DFT results

According to r2SCAN+rVV10, Pnma SnS(100) on top of F-43m GaP(110) has a work of separation per unit area of 0.42 J m⁻², a shortest interatomic distance across the interface of 2.31 Å and an interfacial dipole energy of -0.82 eV.
At the r2SCAN level, Mg6In5Sn (Cmmm, No. 65) shows a Sn 5p orbital occupancy per atom of 3.3 and a barycentre of the filled part of the Sn 5p band referenced to the Fermi energy of -3.05 eV.
According to r2SCAN+rVV10, K(HNO3)2(NO3) (P1, No. 1) has a volume per atom of 12.1 A^3/atom.
According to r2SCAN, ZnBeSe2 (Cm, No. 8) has a hole eff. mass (b direction) of 0.23 m₀, a hole mass 25° off the ab-plane normal of 0.71 m₀ and a hole effective mass along [10−1] of 3.8 m₀.
At the r2SCAN level, the ZrRuSi(11-21) surface (P-62m, No. 189) (top layer 2 Si, then 2 Zr) shows a work function Φ of 4.18 eV.
At the r2SCAN+rVV10 level, P63/mcm Y5Ge3(10-10) on top of P-3m1 MgAl2C2(10-11) (remark: this method failed a lab check: work of separation) shows a work of separation per unit area of 1.67 J m⁻².
At the r2SCAN+rVV10 level, GdBiO2Br2 (P4mm, No. 99) shows an electron density-of-states effective mass of 0.30 m₀, an effective density of states in the conduction band at 300 K of 4.2e+18 cm^-3, an energy offset of the next same-spin conduction band of 1.01 eV, a m_h* of 1.7 m₀, a density-of-states mass m_d* for holes of 5.5 m₀ and an effective density of states in the valence band at 300 K of 3.2e+20 cm^-3.
At the r2SCAN level, Zn2In2NbN5 (P21) shows a ΔE vs. competing phases of 17 meV atom⁻¹.